{"formula": "Tl2Hg2UI6", "sg": "C2/m", "xc": "r2SCAN+rVV10", "electron m* at 5° relative to [101] [m_0]": 9.4, "b-axis electron effective mass [m_0]": 35, "electron m* at 4° relative to [10−1] [m_0]": 41}
{"formula": "La3WN5", "sg": "I4/mcm", "xc": "r²SCAN", "in-plane (ab) electron effective mass [m_0]": 1.4, "effective electron mass in the c direction [m_0]": 1.7}
{"formula": "C10H6O2S2", "sg": "P21/c", "xc": "r2SCAN+rVV10", "effective electron mass m*e (∥ [101]) [m_0]": 1.8, "conduction-band effective mass at 22° from the a axis [m_0]": 11, "b-axis electron effective mass [m_0]": 16}
{"formula": "Cd2Sn3O8", "sg": "C2/m", "xc": "r²SCAN", "me* (11° from a*) [m_0]": 0.27, "effective electron mass m*e (⊥ to that direction) [m_0]": 0.24}
{"formula": "Ag3MoO3F3", "sg": "R3", "xc": "r²SCAN", "in-plane (ab) electron effective mass [m_0]": 0.77, "effective electron mass in the c direction [m_0]": 19}
{"formula": "MgSeO3", "sg": "Pnma", "xc": "r²SCAN", "b-axis electron effective mass [m_0]": 0.87, "conduction-band effective mass along a [m_0]": 1.9, "effective electron mass in the c direction [m_0]": 2.6}
{"formula": "RbBiSnS3", "sg": "P21/m", "xc": "r2SCAN+rVV10", "b-axis electron effective mass [m_0]": 0.22, "electron m* at 7° relative to the c axis [m_0]": 0.45, "me* (7° from a*) [m_0]": 2.0}
{"formula": "YBi2O4At", "sg": "P4/mmm", "xc": "r²SCAN", "in-plane (ab) electron effective mass [m_0]": 0.14, "effective electron mass in the c direction [m_0]": 0.47}
{"formula": "RbCaPO4", "sg": "P21/m", "xc": "r²SCAN", "me* (8° from a*) [m_0]": 0.50, "b-axis electron effective mass [m_0]": 0.51, "electron m* at 8° relative to the c axis [m_0]": 0.53}
{"formula": "cadmium chloride", "sg": "R-3m", "xc": "r2SCAN+rVV10", "in-plane (ab) electron effective mass [m_0]": 0.37, "effective electron mass in the c direction [m_0]": 0.42}
{"formula": "KSeH", "sg": "R3m", "xc": "r2SCAN+rVV10", "in-plane (ab) electron effective mass [m_0]": 0.34, "effective electron mass in the c direction [m_0]": 0.37}
{"formula": "Ca4GeN4", "sg": "P21/c", "xc": "r²SCAN", "electron m* at 12° relative to the c axis [m_0]": 0.35, "b-axis electron effective mass [m_0]": 0.43, "me* (12° from a*) [m_0]": 0.48}